Compound  Space group  Functional  Remark  Result
Rh2B  Pnma, No. 62  r²SCAN  -  conventional cell volume (Z = 4) 137.6 Å³
NaAg15Ga16Te8S24  P1, No. 1  r2SCANh  -  volume of the conventional unit cell 1509 Å³; number of atoms in the cell 64
MgRuIrSi  F-43m  r²SCAN  -  unit cell volume 211.2 Å³; number of atoms in the cell 16
Hf2N2S  P-3m1, No. 164  PET-MAD-S 1.6 (machine-learned potential)  -  volume of the unit cell 70.91 Å³; number of formula units Z 1
LuInScAlO6  R3, No. 146  PBEsol  -  unit-cell volume (hexagonal axes, 30 atoms) 344.0 Å³
KTaB2O6  Pna21, No. 33  r2SCAN+rVV10  -  unit cell volume 512.0 Å³; number of atoms in the cell 40; volume per atom 12.80 Å³
Sr3Pd2Cu  P-3m1  r²SCAN  -  volume of the unit cell (6 atoms) 154.4 Å³
LaAg2Si2  P4/nmm  r²SCAN  -  unit cell volume (10 atoms) 200.7 Å³
PtNiSi2  Pmn21, No. 31  PBE  -  conventional cell volume (8 atoms) 111.5 Å³
antifluorite K2Se  Fm-3m  PBEsol  -  cell volume V (Z = 4) 442.2 Å³
Hg2CdSeTe2  P3m1, No. 156  PBEsol  -  unit cell volume 194.1 Å³; number of atoms in the cell 6; volume per atom 32.35 Å³
Sc2Si  I4/mcm, No. 140  PBEsol  -  unit cell volume (12 atoms) 236.8 Å³
CeNiC2  Amm2, No. 38  r2SCAN+rVV10  -  cell volume (8 atoms) 104.2 Å³
MgCd2As6O18  R-3m, No. 166  r2SCAN+rVV10  -  unit cell volume (hexagonal axes) 861.0 Å³; number of atoms in the cell 81
BaAgCl6  R-3m, No. 166  r²SCAN  -  unit cell volume (hexagonal axes) 625.7 Å³; number of formula units Z 3
MgNiO2  P4/mmm, No. 123  LDA  doubtful  unit-cell volume (Z = 1) 34.61 Å³; volume per atom 8.652 Å³
SnGe  P3m1  r²SCAN  -  volume of the unit cell 231.2 Å³; number of formula units Z 4; volume per atom 28.90 Å³
BaSrNi4P4  P4/mmm, No. 123  r²SCAN  -  volume of the unit cell 175.5 Å³; number of atoms in the cell 10
RhCo3Ni4Al8  P4/mmm, No. 123  PET-OMAD-S (machine-learned potential)  -  volume of the unit cell (Z = 1) 187.9 Å³; volume per atom 11.74 Å³
HfV2C3  C2/m, No. 12  PBE  -  cell volume V (Z = 4) 246.1 Å³
KYF2I2  R3m  PBE+D3(BJ)  -  volume of the conventional unit cell (hexagonal axes, 18 atoms) 488.8 Å³
Y6AuC3  P21/m  r²SCAN  -  unit cell volume 427.2 Å³; number of atoms in the cell 20
In4PSb3  P-4m2, No. 115  SevenNet-0+D3(BJ) (machine-learned potential)  -  unit cell volume 259.8 Å³; number of formula units Z 1
MgTiFe4  F-43m  LDA  -  conventional cell volume 285.1 Å³; number of formula units Z 4; volume per atom 11.88 Å³
SrCaAuSb  F-43m, No. 216  PET-OMAD-S (machine-learned potential)  -  cell volume V 434.8 Å³; number of formula units Z 4; volume per atom 27.18 Å³
W2Ru  P-3m1, No. 164  r2SCAN+rVV10  -  cell volume V 90.82 Å³; number of atoms in the cell 6; volume per atom 15.14 Å³
Al6AsSb5  Pmm2  PBEsol  -  volume of the conventional unit cell 336.5 Å³; number of atoms in the cell 12
Rb2RuONI5  Pnma  r2SCAN+rVV10  -  volume of the unit cell 1358 Å³; number of formula units Z 4
Al4PAs3  Pmm2, No. 25  r²SCAN  -  cell volume 177.9 Å³; number of formula units Z 1
NaTaOH3  P-1, No. 2  WC  -  unit cell volume (12 atoms) 132.4 Å³
Er2NiSn6  Amm2, No. 38  r²SCAN  -  unit cell volume (18 atoms) 437.2 Å³
Y4Ir3  I-43d, No. 220  PBE  -  unit cell volume 635.6 Å³; number of atoms in the cell 28; volume per atom 22.70 Å³